## NbFeO3F in P2_1/m, #11
r²SCAN+U results
E_form: -2.65 eV/atom

## YCoIr2Ga4 in R-3m
DFT (r2SCAN) results
average QTAIM charge of Y: 1.72 e
average QTAIM charge of Co: 0.03 e
average QTAIM charge of Ir: -1.46 e
average QTAIM charge of Ga: 0.29 e